Calculations on SnGeSi2 (No. 122) with r2SCAN yield an electronic contribution to the dielectric constant of 14.2, an ε_0 − ε_∞ of 0.11, an index of refraction (n) of 3.77, a double refraction of 0.018, a sub-bandgap reflectance of 0.337 and a clamped-ion polarisability of 18.7 Å³ per formula unit.

Calculations on Ba4AgSn3O12 (No. 229) with r2SCAN yield an EFG V_zz (Sn) of 6.31 ×10²¹ V/m² and an electric field gradient asymmetry η at the tin nucleus of 0.00.